First-principles data

HISS gives orthorhombic As1 Si1 Zr3 (space group No. 63) a conventional cell volume (20 atoms) of 412.5 Å³. r2SCAN predicts that Lu3TlC (space group Pm-3m) has a conventional cell volume (Z = 1) of 107.2 Å³ and a volume per atom of 21.43 Å³. PET-OMat-S (machine-learned potential) predicts that tetragonal Fe1 Pd1 Pt2 (space group No. 123) (remark: not the ground state) has a conventional cell volume of 58.86 Å³ and a number of atoms in the cell of 4. PBEsol gives zinc-blende ZnSe a conventional cell volume of 179.5 Å³, a number of formula units Z of 4 and a volume per atom of 22.44 Å³. r2SCAN predicts that 1T-VS2 (space group No. 164) has a conventional cell volume (Z = 1) of 55.44 Å³. r2SCAN predicts that CrPb2O5 (space group C2/m) has a conventional cell volume (Z = 4) of 519.7 Å³. PBE gives tetragonal O6 Sr2 Ti1 Zr1 (space group No. 87) a conventional cell volume of 266.4 Å³ and a number of formula units Z of 2. r2SCAN predicts that orthorhombic Se1 Te5 Zn6 (space group No. 23) has a conventional cell volume (24 atoms) of 600.1 Å³. r2SCAN gives tetragonal Co2 O5 Sr2 (space group No. 123) a conventional cell volume (Z = 1) of 112.6 Å³ and a volume per atom of 12.52 Å³. LDA predicts that CuAu-type CuInS2 has a conventional cell volume (4 atoms) of 80.55 Å³. SCAN+rVV10 gives ZrMo2O8 (space group P-3m1) a conventional cell volume of 173.7 Å³ and a number of atoms in the cell of 11. r²SCAN+D3(BJ)-ATM predicts that Sc3GaO (space group Pm-3m) has a conventional cell volume (Z = 1) of 80.66 Å³. r2SCAN gives monoclinic Fe1 Nb2 O6 (space group No. 12) a conventional cell volume of 222.2 Å³ and a number of atoms in the cell of 18. GFN1-xTB (tight binding) gives PtRu8 (space group I4/mmm) a conventional cell volume (Z = 2) of 261.1 Å³. TPSS gives CsBrI2 (space group R-3m) a conventional cell volume (hexagonal axes) of 616.3 Å³ and a number of atoms in the cell of 12. PBEsol predicts that hexagonal Ga1 Lu1 Ni1 (space group No. 187) has a conventional cell volume of 50.83 Å³ and a number of formula units Z of 1. r²SCAN-L predicts that trigonal Al3 As1 N2 (space group No. 156) has a conventional cell volume (12 atoms) of 169.1 Å³. r2SCAN predicts that rhombohedral La2 Li1 Mg3 (space group No. 166) has a conventional cell volume (hexagonal axes, Z = 3) of 501.7 Å³ and a volume per atom of 27.87 Å³. r²SCAN+U predicts that monoclinic Ag3 Li1 Mn2 O6 (space group No. 12) has a conventional cell volume of 273.1 Å³ and a number of formula units Z of 2. rev-vdW-DF2 gives monoclinic Mo1 O6 W1 (space group No. 11) a conventional cell volume of 203.9 Å³ and a number of atoms in the cell of 16. PET-MAD-S 1.6 (machine-learned potential) gives bixbyite-type Al2O3 a conventional cell volume of 702.7 Å³ and a number of formula units Z of 16. vdW-DF-cx gives tetragonal Ce1 K2 O8 P2 (space group No. 141) a conventional cell volume (52 atoms) of 837.7 Å³ and a volume per atom of 16.11 Å³. WC gives L12 AuCu3 (space group Pm-3m) a conventional cell volume of 51.22 Å³, a number of formula units Z of 1 and a volume per atom of 12.80 Å³. PBE gives corundum-type In2O3 a conventional cell volume (hexagonal axes, Z = 6) of 403.0 Å³. r2SCAN gives rhombohedral Al5 B2 N7 (space group No. 160) a conventional cell volume (hexagonal axes) of 385.3 Å³ and a number of formula units Z of 3. LDA predicts that monoclinic Mg3 O2 S2 Zn1 (space group No. 5) has a conventional cell volume of 252.8 Å³, a number of formula units Z of 2 and a volume per atom of 15.80 Å³. PBEsol predicts that AgAlSiS4 (space group I-4) has a conventional cell volume of 288.5 Å³ and a number of atoms in the cell of 14. r²SCAN+rVV10 predicts that orthorhombic Ga3 Gd1 Pd1 Zn1 (space group No. 63) has a conventional cell volume of 424.1 Å³ and a number of atoms in the cell of 24. rigid-ion Morse (force field) gives monoclinic Ge2 O6 Sn1 (space group No. 15) a conventional cell volume of 492.9 Å³, a number of atoms in the cell of 36 and a volume per atom of 13.69 Å³. r2SCAN gives tetragonal Ac1 O4 Sc1 Sr1 (space group No. 107) a conventional cell volume of 212.0 Å³, a number of atoms in the cell of 14 and a volume per atom of 15.14 Å³. optB88-vdW gives Pt (space group Fm-3m) a conventional cell volume (4 atoms) of 63.33 Å³. r²SCAN+rVV10 gives orthorhombic Al1 As1 Cd1 Se1 (space group No. 25) a conventional cell volume of 101.1 Å³ and a number of atoms in the cell of 4.